DFT results

formula & functional & Bader partial charge averaged over Ca sites [e] & Bader partial charge averaged over Si sites [e] & Bader partial charge averaged over O sites [e] \\
\hline
rhombohedral alite (tricalcium silicate) & r2SCAN meta-GGA & 1.58 & 3.30 & -1.61 \\